We ran DFT-PBEsol on cubic perovskite BaMoO3 in Pm-3m and found that its conventional cell volume is 64.44 Å³ and its number of atoms in the cell is 5.
When Bi5MnPr3 in P6_3/mcm is calculated with DFT-PBE, the cell volume is 535.5 Å³, the number of atoms in the cell is 18 and the volume per atom is 29.75 Å³.
When Ca3NPd in Pnma is calculated with DFT-r2SCAN, the volume of the conventional unit cell is 433.6 Å³ and the number of formula units Z is 4.
We ran DFT-r2SCAN on pyrochlore lutetium stannate and found that its unit cell volume (88 atoms) is 1093 Å³.
We ran r2SCAN+U on CoU2O6 in P321 and found that its cell volume is 362.3 Å³ and its number of formula units Z is 3.
When B2F8LiNa in Pmma is calculated with DFT-r2SCAN, the unit cell volume is 276.0 Å³ and the number of formula units Z is 2.
We ran rev-vdW-DF2 on Te6Ti2Zr in P-31m and found that its volume of the unit cell is 248.9 Å³ and its number of atoms in the cell is 9.
We ran optB88-vdW on CaIn2As2 in P63/mmc and found that its volume of the unit cell is 277.4 Å³ and its number of atoms in the cell is 10.
We ran DFT-HSE06 on MgGeO3 (magnesium metagermanate) in Pbca and found that its cell volume (Z = 16) is 906.4 Å³.
When Sc2SnZr in P4/mmm is calculated with PET-MAD-S 1.6 (machine-learned potential), the volume of the conventional unit cell is 89.81 Å³ and the number of atoms in the cell is 4.
We ran DFT-PBEsol on SrCaPtAg in C2 and found that its volume of the unit cell (Z = 2) is 204.6 Å³.
When Li3S4Ta in P2/c is calculated with DFT-r2SCAN, the conventional cell volume is 273.9 Å³ and the number of atoms in the cell is 16.
When Bi5Hf2Nb2O54Ta15 in P1 is calculated with r2SCANh, the unit cell volume is 1007 Å³, the number of formula units Z is 1 and the volume per atom is 12.91 Å³.
We ran rVV10 on WO2 (tungsten dioxide) in R3m and found that its cell volume V (hexagonal axes, Z = 3) is 105.2 Å³.
When In4P2AsSb in Pmm2 is calculated with SevenNet-l3i5 (machine-learned potential), the unit cell volume is 237.0 Å³ and the number of formula units Z is 1.
When AuGe2Zr in P4/mmm is calculated with TM, the unit cell volume is 69.54 Å³ and the number of atoms in the cell is 4.
We ran DFT-r2SCAN on AuCsO4Y2 in P-3m1 and found that its unit cell volume (Z = 1) is 140.2 Å³.
When Cu5Mg3S7Se in P3m1 is calculated with MACE-MPA-0 (machine-learned potential), the conventional cell volume is 325.7 Å³ and the number of atoms in the cell is 16.
We ran DFT-r2SCAN on Sc6MnNi in Fm-3m and found that its volume of the conventional unit cell is 672.0 Å³, its number of atoms in the cell is 32 and its volume per atom is 21.00 Å³.
When N3Br (bromine azide) in Pm is calculated with DFT-r2SCAN, the volume of the unit cell (Z = 1) is 107.2 Å³.
When CaN2Zr in R-3m is calculated with r2SCANh, the conventional cell volume (hexagonal axes, Z = 3) is 158.6 Å³ and the volume per atom is 13.22 Å³.
When MoVSe4 in Cmmm is calculated with DFT-PBE, the unit cell volume (12 atoms) is 253.9 Å³ and the volume per atom is 21.16 Å³.
We ran DFT-r2SCAN on Cu3KO12Rh6 in P-62m and found that its cell volume is 291.7 Å³, its number of formula units Z is 1 and its volume per atom is 13.26 Å³.
We ran DFT-r2SCAN on La4Pd6O19 in I23 and found that its cell volume V is 725.6 Å³, its number of atoms in the cell is 58 and its volume per atom is 12.51 Å³.
We ran DFT-r2SCAN on Al9FeMg3Si5 in P-62m and found that its cell volume is 294.7 Å³ and its number of atoms in the cell is 18.
We ran DFT-r2SCAN on AcBaMgNbO6 in F-43m and found that its volume of the unit cell (40 atoms) is 532.8 Å³ and its volume per atom is 13.32 Å³.
When AgCu2Pt in P4/mmm is calculated with EAM (force field) (remark: doubtful: it relaxed to a cell whose proportions differ from the given one's by over 8%), the conventional cell volume is 55.10 Å³, the number of formula units Z is 1 and the volume per atom is 13.78 Å³.
When SrMg2Ga6 in Immm is calculated with DFT-r2SCAN, the unit-cell volume is 376.2 Å³, the number of formula units Z is 2 and the volume per atom is 20.90 Å³.
When tetragonal perovskite strontium hafnate is calculated with DFT-PBEsol, the unit cell volume (20 atoms) is 270.1 Å³.
We ran DFT-r2SCAN on HfSiO4 (hafnium silicate) in I4_1md and found that its conventional cell volume (24 atoms) is 242.8 Å³.
When InRh4Se8 in F-43m is calculated with DFT-r2SCAN, the unit cell volume is 1192 Å³ and the number of atoms in the cell is 52.
We ran DFT-PBEsol on HfO2TiZr2 in Pm and found that its unit-cell volume is 87.74 Å³ and its number of formula units Z is 1.